Simulation summary

tetragonal Pb2MgEu [P4/mmm] / r²SCAN / states at the Fermi level per eV per atom of its element (Eu 5d) 0.49 / states at the Fermi level per eV per atom of its element (Eu 4f) 0.43 / states at the Fermi level per eV per atom of its element (Pb 6s) 0.048 / states at the Fermi level per eV per atom of its element (Pb 6p) 0.37
rhombohedral InPd4Sc3 [R-3m] / r²SCAN / states at the Fermi level per eV per atom of its element (Sc 3d) 0.59 / states at the Fermi level per eV per atom of its element (Pd 4d) 0.19 / states at the Fermi level per eV per atom of its element (In 5s) 0.067 / states at the Fermi level per eV per atom of its element (In 5p) 0.52
tetragonal InZn12 [I4/mmm] / r²SCAN / states at the Fermi level per eV per atom of its element (Zn 3d) 0.008 / states at the Fermi level per eV per atom of its element (In 5s) 0.16 / states at the Fermi level per eV per atom of its element (In 5p) 0.22
KCuAm2Se4 [Cmcm] / r2SCAN+rVV10 / states at the Fermi level per eV per atom of its element (Cu 3d) 0.27 / states at the Fermi level per eV per atom of its element (Am 6d) 0.093 / states at the Fermi level per eV per atom of its element (Am 5f) 1.65 / states at the Fermi level per eV per atom of its element (Se 4p) 0.31
Ba5Ga5Ge [P-6m2] / r²SCAN / states at the Fermi level per eV per atom of its element (Ba 5d) 0.39 / states at the Fermi level per eV per atom of its element (Ga 4s) 0.019 / states at the Fermi level per eV per atom of its element (Ga 4p) 0.44 / states at the Fermi level per eV per atom of its element (Ge 4s) 0.005 / states at the Fermi level per eV per atom of its element (Ge 4p) 0.33
hexagonal Pd2Sc6Si [P-62m] / r²SCAN / states at the Fermi level per eV per atom of its element (Sc 3d) 0.54 / states at the Fermi level per eV per atom of its element (Pd 4d) 0.076 / states at the Fermi level per eV per atom of its element (Si 3p) 0.13
hexagonal Mn6CrGe6 [P6/mmm] / r²SCAN / states at the Fermi level per eV per atom of its element (Cr 3d) 0.54 / states at the Fermi level per eV per atom of its element (Mn 3d) 0.45 / states at the Fermi level per eV per atom of its element (Ge 4s) 0.016 / states at the Fermi level per eV per atom of its element (Ge 4p) 0.15
monoclinic Zn11IrLa [C2/m] / r²SCAN / states at the Fermi level per eV per atom of its element (La 5d) 0.88 / states at the Fermi level per eV per atom of its element (La 4f) 0.082 / states at the Fermi level per eV per atom of its element (Ir 5d) 0.53 / states at the Fermi level per eV per atom of its element (Zn 3d) 0.008
tetragonal Al4ZnPd3Y2 [P-4m2] / r²SCAN / states at the Fermi level per eV per atom of its element (Y 4d) 1.05 / states at the Fermi level per eV per atom of its element (Pd 4d) 0.25 / states at the Fermi level per eV per atom of its element (Zn 3d) 0.017 / states at the Fermi level per eV per atom of its element (Al 3p) 0.66
rhombohedral Y3La4SrSe8 [R-3m] / r2SCAN+rVV10 / states at the Fermi level per eV per atom of its element (Sr 4d) 0.33 / states at the Fermi level per eV per atom of its element (La 5d) 1.04 / states at the Fermi level per eV per atom of its element (La 4f) 0.23 / states at the Fermi level per eV per atom of its element (Y 4d) 0.77 / states at the Fermi level per eV per atom of its element (Se 4p) 0.073
Hf2ZrCo [P4/mmm] / r²SCAN / states at the Fermi level per eV per atom of its element (Hf 5d) 0.74 / states at the Fermi level per eV per atom of its element (Zr 4d) 0.94 / states at the Fermi level per eV per atom of its element (Co 3d) 0.29
monoclinic Ga2InAu3 [P21/m] / r²SCAN / states at the Fermi level per eV per atom of its element (Au 5d) 0.083 / states at the Fermi level per eV per atom of its element (In 5s) 0.13 / states at the Fermi level per eV per atom of its element (In 5p) 0.29 / states at the Fermi level per eV per atom of its element (Ga 4s) 0.092 / states at the Fermi level per eV per atom of its element (Ga 4p) 0.37
tetragonal Co2LaSb2 [P4/nmm] / r²SCAN / states at the Fermi level per eV per atom of its element (La 5d) 0.59 / states at the Fermi level per eV per atom of its element (La 4f) 0.11 / states at the Fermi level per eV per atom of its element (Co 3d) 0.79 / states at the Fermi level per eV per atom of its element (Sb 5s) 0.023 / states at the Fermi level per eV per atom of its element (Sb 5p) 0.25
hexagonal Sn3CoZr5 [P63/mcm] / r²SCAN / states at the Fermi level per eV per atom of its element (Zr 4d) 0.96 / states at the Fermi level per eV per atom of its element (Co 3d) 0.82 / states at the Fermi level per eV per atom of its element (Sn 5s) 0.013 / states at the Fermi level per eV per atom of its element (Sn 5p) 0.15
orthorhombic RhMgLa [Pnma] / r²SCAN / states at the Fermi level per eV per atom of its element (La 5d) 0.71 / states at the Fermi level per eV per atom of its element (La 4f) 0.082 / states at the Fermi level per eV per atom of its element (Rh 4d) 0.22
monoclinic Sn4Ag3Se8 [C2/m] / r2SCAN+rVV10 / states at the Fermi level per eV per atom of its element (Ag 4d) 0.21 / states at the Fermi level per eV per atom of its element (Sn 5s) 0.18 / states at the Fermi level per eV per atom of its element (Sn 5p) 0.11 / states at the Fermi level per eV per atom of its element (Se 4p) 0.37